DFT results

tetragonal Ga₂AsP(001) [zincblende (100)] covered by NaCl-type PaAs(100) by r2SCAN+rVV10 with HSE06 band edges (remark: this method failed a lab check: a barrier's change between two metals on one substrate) -> n-type Schottky barrier 1.08 eV, p-type Schottky barrier 0.675 eV
NaSi3BO8 in P-1 by PBE0 -> calculated E_g^dir 7.95 eV
monoclinic Ni₅Pd₂Pt₂ in No. 12 by r2SCAN -> mean Bader atomic volume of nickel 10.5 Å3, mean Bader atomic volume of palladium 14.4 Å3, mean Bader atomic volume of platinum 16.8 Å3
monoclinic V₂O₅(001)/monoclinic HgCdO₂(100) interface by r2SCAN+rVV10 with HSE06 band edges -> band offset VBM(V₂O₅) − VBM(HgCdO₂) -1.90 eV, band offset CBM(V₂O₅) − CBM(HgCdO₂) -0.91 eV
P63/mmc Zn(0001) on I-42d AgAlTe2(101) by r2SCAN+rVV10 with HSE06 band edges (remark: this method failed a lab check: a barrier's change between two metals on one substrate) -> n-type Schottky barrier 1.12 eV, p-type Schottky barrier 0.84 eV
Ca4AgIn12 in Im-3m by r2SCAN -> first-neighbor distance r(Ag–In) 2.79 Å, shortest In–In distance 3.12 Å, first-neighbor distance r(Ca–In) 3.38 Å
orthorhombic LuCrO₃ in No. 62 by r2SCAN+U -> modulus of rigidity (G) 108 GPa, modulus of elasticity in tension 278 GPa
monoclinic CdIn₂F₈ in No. 12 by HSE06 -> calculated E_g^dir 5.66 eV, calculated fundamental gap including spin–orbit effects 5.58 eV
cubic MnFePdGa in No. 216 by r2SCAN (remark: doubtful) -> wavenumber of the lowest-lying optical phonon at the Brillouin zone centre (negative if imaginary) 170.0 cm^-1
monoclinic SrCoMoN₃ in No. 14 by r2SCAN+rVV10 -> total magnetic moment per atom 0.00 μB per atom
LiInSn2Cl6 in R3 by r2SCAN+rVV10 shifted to the HSE06 gap -> long-wavelength index of refraction 2.08, electronic contribution to the dielectric constant 4.31, n(589 nm) 2.19, birefringence in the long-wavelength limit 0.011, optical anisotropy Δn (589 nm) 0.024, Abbe number (ν_d) 12
InNbTe2 in P-6m2 by r2SCAN+rVV10 -> plasma frequency 2.77 eV, RMS Fermi velocity 4.22 ×10⁵ m/s, ρ_0 × λ 29.3 ×10⁻¹⁶ Ω m², lowest Drude plasma frequency 2.35 eV, maximum plasma energy ħω_p 2.96 eV, ρλ product along the best axis 26.5 ×10⁻¹⁶ Ω m²
tetragonal CdSnP₂(101)/tetragonal CdSiAs₂(101) by r2SCAN+rVV10 -> work of separation per unit interface area 1.64 J/m2, closest approach of atoms across the junction 2.25 Å
rhombohedral HfZrCO in No. 160 by r2SCAN (remark: metallic, and in good metals electrons carry most of the heat) -> bulk modulus divided by modulus of rigidity 1.75, compressional wave velocity 6.17 km s⁻¹, shear sound velocity 3.51 km s⁻¹, Debye sound velocity v_D 3.91 km s⁻¹, Debye temperature 502 K, glass limit of κ_lat 1.4 W/m·K
monoclinic GeSi₄C in No. 8 by PBEsol -> isotropic aggregate V_S 4.706 km s⁻¹, elastic Debye temperature θ_D 608.2 K
monoclinic Sr₂Ag(AsO₄)₂ in No. 12 by r2SCAN -> mean-field critical temperature 142 K, Weiss temperature -150 K, magnon bandwidth 76 meV, maximum magnon velocity 61 km s⁻¹
tetragonal CuGa₂AsS₂ in No. 119 by TASK -> calculated TASK lowest direct band gap minus fundamental band gap 0.00 eV
orthorhombic TiTa₂Rh₅ in No. 55 by r2SCAN -> electric field gradient V_zz at Ti 2.56 ×10²¹ V/m², η of the EFG at Ti 0.58, unsigned quadrupole coupling constant (QCC) of Ti 15.3 MHz, frequency of the uppermost Ti NQR line 3.16 MHz, electric field gradient V_zz at Ta -3.28 ×10²¹ V/m², η of the EFG at Ta 0.14
orthorhombic YIrSi₂ in No. 71 by r2SCAN -> product of resistivity and electron mean free path along the least favourable axis 42.8 ×10⁻¹⁶ Ω m²
orthorhombic C₁₀H₁₄N₈O₅ in No. 59 by r2SCAN+rVV10 -> occupation n_2p per C atom 2.2, centre of gravity of the occupied C 2p states with respect to the top of the valence band -6.28 eV, occupation n_1s per H atom 0.6, centre of gravity of the occupied H 1s states with respect to the top of the valence band -6.28 eV, occupation n_2p per O atom 4.8, centre of gravity of the occupied O 2p states with respect to the top of the valence band -3.10 eV
tetragonal Rh₂AlGe in No. 123 by r2SCAN -> total magnetic moment per atom 0.00 μB per atom
orthorhombic CoAsS in No. 31, As monovacancy by r2SCAN with HSE06 band edges (remark: further charges may be stable) -> number of unpaired electrons (q = -2) 1
monoclinic CsKIn₂Sb₈ in No. 3, temperature: 600, bands: hse06, carriers: electrons, doping: 19 by strained cells' stresses (r2SCAN+rVV10) -> longitudinal (P-wave) modulus fed into AMSET 30 GPa
tetragonal SrGaAlS₄ in No. 125, Ga-on-Sr antisite by HSE06 -> (1−/1+) charge transition level above the VBM 1.37 eV, (1−/1+) charge transition level below the CBM 2.37 eV
orthorhombic Hf₂N in No. 58, (100)-oriented surface, a half layer of N termination above Hf by r2SCAN -> surface formation energy 2.53 J/m2
Ti4CN3 in P2/c, (10-1) surface, ending in Ti4CN3 over Ti4CN3 by r2SCAN -> vertical relaxation of surface nitrogen (negative towards the centre of the slab) 0.01 Å, vertical relaxation of surface carbon (negative towards the centre of the slab) 0.08 Å
VRhPdZn in P4mm by r2SCAN -> electric field gradient V_zz at V 0.84 ×10²¹ V/m², η of the EFG at V 0.10, unsigned quadrupole coupling constant (QCC) of V 1.06 MHz, frequency of the uppermost V NQR line 0.227 MHz, electric field gradient V_zz at Rh 3.63 ×10²¹ V/m², η of the EFG at Rh 0.22
Nb4Mo3Pt in Pmmm, +1.5% biaxial strain in the (001) plane by PBEsol -> wavenumber of the lowest-lying optical phonon at the Brillouin zone centre (negative if imaginary) 83.46 cm^-1
orthorhombic ScAlO₃ in No. 62 by HSE06 -> calculated E_g^dir 6.66 eV, ρ 3.53 g cm⁻³, signed distance to the hull of all other phases (positive above) 6 meV per atom; vs experiment: ScAlO3 (perovskite, Pnma): density = 4.28 g/cm³
FrFe(SO4)2 in P-3 by r2SCAN+U -> formation energy per atom -1.78 eV atom⁻¹
scheelite-type BaWO₄, Zr atom occupying a W lattice site, 1 out of 8 by r2SCAN -> substitution energy E_sub 3.24 eV
spinel MnV₂O₄ by r2SCAN -> formation energy per atom -2.50 eV atom⁻¹